First-principles data

Hf7NbC2N2 (space group Pmm2, no. 25) | r2SCAN meta-GGA | volume of the unit cell 185.8 Å³ | number of formula units Z 1 | volume per atom 15.48 Å³
Mg3SbAs (space group C2/m, no. 12) | HSE06+D3 | volume of the unit cell 494.0 Å³ | number of formula units Z 4
Al7P2As3Sb2 (space group R3m, no. 160) | DFT-LDA | volume of the unit cell (hexagonal axes) 976.8 Å³ | number of formula units Z 3 | volume per atom 23.26 Å³
Mn4B6O12Te (space group I-43m, no. 217) | r2SCAN+U | volume of the unit cell 496.3 Å³ | number of formula units Z 2 | volume per atom 10.79 Å³